Computed values

r2SCAN+SOC gives BiAsTeSe2 (space group R3m) (remark: The undoped crystal's own electrons and holes change the coefficient by 10 μV/K or more up to 10¹⁸ per cm³ at 300 K, up to 10¹⁹ at 600 K and up to 10²⁰ at 900 K, and the second set's often at heavier doping and lower temperature too. Those values, of which some even have their sign reversed, hang on the gap, and on giving electrons and holes the same relaxation time. r2SCAN usually makes a gap too narrow. HSE06 gives these bands a gap of 0.24 eV) an intrinsic a-axis conductivity per unit relaxation time (σ_a/τ) at T = 300 K of 0.079 ×10¹⁸ per Ω m s, an intrinsic a-axis conductivity per unit relaxation time (σ_a/τ) at T = 600 K of 0.89 ×10¹⁸ per Ω m s, an intrinsic a-axis conductivity per unit relaxation time (σ_a/τ) at T = 900 K of 2.9 ×10¹⁸ per Ω m s, a conductivity-to-relaxation-time ratio (undoped, c direction, 300 K) of 0.032 ×10¹⁸ per Ω m s, a conductivity-to-relaxation-time ratio (undoped, c direction, 600 K) of 0.29 ×10¹⁸ per Ω m s and a conductivity-to-relaxation-time ratio (undoped, c direction, 900 K) of 0.94 ×10¹⁸ per Ω m s. HSE06 gives DyRh3C (space group Pm-3m) an intrinsic conductivity per unit relaxation time (σ/τ) at T = 300 K of 100 ×10¹⁸ per Ω m s, an intrinsic conductivity per unit relaxation time (σ/τ) at T = 600 K of 100 ×10¹⁸ per Ω m s and an intrinsic conductivity per unit relaxation time (σ/τ) at T = 900 K of 100 ×10¹⁸ per Ω m s. r2SCAN+SOC predicts that CaCuAs (space group P63/mmc) (remark: The undoped crystal's own electrons and holes change the coefficient by 10 μV/K or more up to 10¹⁹ per cm³ at 300 K, up to 10¹⁹ at 600 K and up to 10²⁰ at 900 K, and the second set's often at heavier doping and lower temperature too. Those values hang on the gap, and on giving electrons and holes the same relaxation time. r2SCAN usually makes a gap too narrow. HSE06 gives these bands a gap of 0.48 eV) has an intrinsic a-axis conductivity per unit relaxation time (σ_a/τ) at T = 300 K of 0.74 ×10¹⁸ per Ω m s, an intrinsic a-axis conductivity per unit relaxation time (σ_a/τ) at T = 600 K of 4.3 ×10¹⁸ per Ω m s, an intrinsic a-axis conductivity per unit relaxation time (σ_a/τ) at T = 900 K of 11 ×10¹⁸ per Ω m s, a conductivity-to-relaxation-time ratio (undoped, c direction, 300 K) of 0.26 ×10¹⁸ per Ω m s, a conductivity-to-relaxation-time ratio (undoped, c direction, 600 K) of 1.5 ×10¹⁸ per Ω m s and a conductivity-to-relaxation-time ratio (undoped, c direction, 900 K) of 3.6 ×10¹⁸ per Ω m s. r2SCAN+SOC gives BiSeI (space group Pnma) (remark: The undoped crystal's own electrons and holes change the coefficient by 10 μV/K or more up to 10¹⁸ per cm³ at 900 K, and the second set's often at heavier doping and lower temperature too. Those values hang on the gap, and on giving electrons and holes the same relaxation time. r2SCAN usually makes a gap too narrow. HSE06 gives these bands a gap of 1.39 eV) an intrinsic conductivity per unit relaxation time (σ/τ) at T = 600 K of 0.00033 ×10¹⁸ per Ω m s and an intrinsic conductivity per unit relaxation time (σ/τ) at T = 900 K of 0.018 ×10¹⁸ per Ω m s. r2SCAN+SOC gives Sr2MgBi2 (space group Cmc21) (remark: The undoped crystal's own electrons and holes change the coefficient by 10 μV/K or more up to 10¹⁸ per cm³ at 600 K and up to 10¹⁹ at 900 K, and the second set's often at heavier doping and lower temperature too. Those values hang on the gap, and on giving electrons and holes the same relaxation time. r2SCAN usually makes a gap too narrow. HSE06 gives these bands a gap of 0.47 eV) an intrinsic a-axis conductivity per unit relaxation time (σ_a/τ) at T = 300 K of 5.5e-05 ×10¹⁸ per Ω m s, an intrinsic a-axis conductivity per unit relaxation time (σ_a/τ) at T = 600 K of 0.032 ×10¹⁸ per Ω m s, an intrinsic a-axis conductivity per unit relaxation time (σ_a/τ) at T = 900 K of 0.35 ×10¹⁸ per Ω m s, a σ_bb/τ at zero doping and T = 300 K of 2.1e-05 ×10¹⁸ per Ω m s, a σ_bb/τ at zero doping and T = 600 K of 0.012 ×10¹⁸ per Ω m s and a σ_bb/τ at zero doping and T = 900 K of 0.12 ×10¹⁸ per Ω m s. HSE06+SOC predicts that SnGeSi2 (space group I-42d) has an intrinsic a-axis conductivity per unit relaxation time (σ_a/τ) at T = 600 K of 0.00056 ×10¹⁸ per Ω m s, an intrinsic a-axis conductivity per unit relaxation time (σ_a/τ) at T = 900 K of 0.027 ×10¹⁸ per Ω m s, a conductivity-to-relaxation-time ratio (undoped, c direction, 600 K) of 0.00041 ×10¹⁸ per Ω m s and a conductivity-to-relaxation-time ratio (undoped, c direction, 900 K) of 0.022 ×10¹⁸ per Ω m s. HSE06+SOC gives BiP5 (space group P21/m) an intrinsic conductivity per unit relaxation time (σ/τ) at T = 300 K of 7.4 ×10¹⁸ per Ω m s, an intrinsic conductivity per unit relaxation time (σ/τ) at T = 600 K of 11 ×10¹⁸ per Ω m s and an intrinsic conductivity per unit relaxation time (σ/τ) at T = 900 K of 16 ×10¹⁸ per Ω m s. r2SCAN+SOC predicts that TaNiTe5 (space group Cmcm) (remark: The undoped crystal's own electrons and holes change the coefficient by 10 μV/K or more up to 10²¹ per cm³ at 300 K, up to 10²¹ at 600 K and up to 10²¹ at 900 K, and the second set's often at heavier doping and lower temperature too. Those values, of which some even have their sign reversed, hang on the overlap, and on giving electrons and holes the same relaxation time. r2SCAN can close a real gap. HSE06 gives these bands no gap) has an intrinsic a-axis conductivity per unit relaxation time (σ_a/τ) at T = 300 K of 290 ×10¹⁸ per Ω m s, an intrinsic a-axis conductivity per unit relaxation time (σ_a/τ) at T = 600 K of 280 ×10¹⁸ per Ω m s, an intrinsic a-axis conductivity per unit relaxation time (σ_a/τ) at T = 900 K of 280 ×10¹⁸ per Ω m s, a σ_bb/τ at zero doping and T = 300 K of 29 ×10¹⁸ per Ω m s, a σ_bb/τ at zero doping and T = 600 K of 29 ×10¹⁸ per Ω m s and a σ_bb/τ at zero doping and T = 900 K of 30 ×10¹⁸ per Ω m s.